At the r²SCAN+D3(BJ)-ATM level, NaBTiO4 (I-4) shows a cell volume V of 174.5 Å³, a number of formula units Z of 2 and a volume per atom of 12.46 Å³. According to MS0, AgLu2AsSe2 (I-4m2) has a cell volume V of 357.6 Å³, a number of formula units Z of 2 and a volume per atom of 29.80 Å³. According to r2SCAN, Ru3Ni2Hf3B2 (Pbam) has a cell volume V (20 atoms) of 266.4 Å³. According to r2SCAN, Zr6AgIn (Pm-3) has a cell volume V (8 atoms) of 174.5 Å³. According to PET-OMat-S (machine-learned potential), Ba2Au2Te2Se (C2/m) has a cell volume V (14 atoms) of 507.9 Å³. At the PET-OMat-S (machine-learned potential) level, ScAgSe2 (P2/m) shows a cell volume V (8 atoms) of 194.2 Å³. According to HSE06, V3NiN (Pm-3m) has a cell volume V of 55.91 Å³ and a number of formula units Z of 1. At the r2SCAN level, In3YLa2S6 (C2/m) shows a cell volume V (Z = 2) of 669.7 Å³ and a volume per atom of 27.90 Å³. At the EAM (force field) level, Co3Ta (I4/mmm) shows a cell volume V of 98.71 Å³ and a number of formula units Z of 2. At the r2SCAN level, GaAgSeS (I212121) shows a cell volume V of 369.4 Å³ and a number of formula units Z of 4. At the WC level, RuHfTe (F-43m) shows a cell volume V (12 atoms) of 245.6 Å³. According to r²SCAN+U, Co3Ni5O10 (Cm) has a cell volume V of 353.9 Å³ and a number of formula units Z of 2. At the mBEEF level, Pd5YMgP2 (P4/mmm) shows a cell volume V (Z = 1) of 140.0 Å³. According to PBE, SnNiRhMn (F-43m) has a cell volume V (16 atoms) of 238.1 Å³. According to PBEsol, ZnRu4Mn3 (R-3m) has a cell volume V (hexagonal axes) of 306.7 Å³ and a number of atoms in the cell of 24. According to PBEsol, Tl12Mn (Im-3) has a cell volume V of 713.0 Å³, a number of atoms in the cell of 26 and a volume per atom of 27.42 Å³. At the MACE-MPA-0 (machine-learned potential) level, Rb3SeO4H (P-43m) shows a cell volume V (9 atoms) of 202.5 Å³ and a volume per atom of 22.50 Å³. At the MACE-MPA-0 (machine-learned potential) level, MoTa2N3 (R32) shows a cell volume V (hexagonal axes, Z = 3) of 191.1 Å³. According to MACE-MPA-0 (machine-learned potential), BiIn3Au8 (P-6m2) has a cell volume V (Z = 1) of 246.5 Å³. According to PBE, Na2H2SbI (Pm) has a cell volume V of 143.5 Å³ and a number of atoms in the cell of 6. According to r²SCAN+rVV10, BI3 (P63/m) has a cell volume V of 303.6 Å³, a number of formula units Z of 2 and a volume per atom of 37.95 Å³. At the PBE level, SiGe (Pmma) shows a cell volume V of 88.19 Å³ and a number of formula units Z of 2. At the HSE06 level, V2Ti4Ge5 (Ibam) shows a cell volume V (44 atoms) of 654.4 Å³. At the r2SCAN level, Zn2CuTb (Cmcm) shows a cell volume V of 275.7 Å³ and a number of atoms in the cell of 16. At the r2SCAN level, ScCaSe2 (P4/nmm) shows a cell volume V (8 atoms) of 183.8 Å³. At the LDA level, Al2TeSe (R3m) shows a cell volume V (hexagonal axes) of 322.8 Å³ and a number of atoms in the cell of 12. At the PBEsol level, Sn4CuPd5 (P4/mmm) shows a cell volume V (Z = 1) of 169.7 Å³. At the r2SCAN level, spinel copper thiochromite shows a cell volume V (56 atoms) of 952.0 Å³. According to r2SCAN, ZnCdSSe (P63mc) has a cell volume V of 192.5 Å³ and a number of formula units Z of 2. At the HSE06 level, MoRh2Al3 (P4/mmm) shows a cell volume V (6 atoms) of 82.36 Å³. According to r2SCAN, Fr2ZnTe2 (Ibam) has a cell volume V (20 atoms) of 903.3 Å³. According to r2SCAN, Mg2Be3Se4Te (Imm2) has a cell volume V of 434.0 Å³ and a number of formula units Z of 2.